1. SrCaAgAs (F-43m): DFT-HSE06 volume of the conventional unit cell (Z = 4) 423.2 Å³, volume per atom 26.45 Å³
2. Ge₃Si₃C₂ (R3m): DFT-PBE volume of the conventional unit cell (hexagonal axes) 390.9 Å³, number of formula units Z 3, volume per atom 16.29 Å³
3. Hg₄SiGe₃ (R3m): MS0 volume of the conventional unit cell (hexagonal axes) 623.2 Å³, number of formula units Z 3
4. NbSeSBr₂ (P1̄): PBE+D3(BJ) volume of the conventional unit cell 246.9 Å³, number of formula units Z 2
5. CdZnSi₂O₆ (P2₁/c): DFT-r2SCAN volume of the conventional unit cell (40 atoms) 448.4 Å³
6. ZrTaCu₂ intermetallic (P6̄m2): DFT-PBEsol volume of the conventional unit cell (4 atoms) 63.19 Å³
7. copper scandium aluminum oxide (Cu₃ScAl₂O₆) (C2/m): DFT-PBEsol volume of the conventional unit cell 258.5 Å³, number of formula units Z 2
8. cadmium mercury calcium sulfide (CdHgCa₂S₄) (P3m1): DFT-r2SCAN volume of the conventional unit cell 226.5 Å³, number of atoms in the cell 8
9. Sc5Sb2 (C2/c): r2SCAN+rVV10 volume of the conventional unit cell 668.6 Å³, number of atoms in the cell 28
10. Li₃BrF₂ (I4/mmm): DFT-r2SCAN volume of the conventional unit cell 147.2 Å³, number of atoms in the cell 12, volume per atom 12.27 Å³
11. Hf₂CN (R3̄m): PET-MAD-S 1.6 (machine-learned potential) volume of the conventional unit cell (hexagonal axes, 12 atoms) 145.1 Å³
12. As (Pm3̄m): r2SCAN+D3(BJ) volume of the conventional unit cell 19.34 Å³, number of atoms in the cell 1
13. B2 MnZn (Pm-3m): DFT-r2SCAN volume of the conventional unit cell 28.18 Å³, number of formula units Z 1, volume per atom 14.09 Å³
14. copper gold gallium oxide (Cu₇AuGa₈O₁₆) (C2/m): r2SCANh volume of the conventional unit cell 700.2 Å³, number of formula units Z 2
15. rubidium sodium scandium sulfide (RbNa₂Sc₃S₆) (Cm): HSE12 volume of the conventional unit cell 528.9 Å³, number of atoms in the cell 24
16. U₂Ru₂Ga intermetallic (P4/mbm): PET-OMat-S (machine-learned potential) volume of the conventional unit cell (10 atoms) 189.4 Å³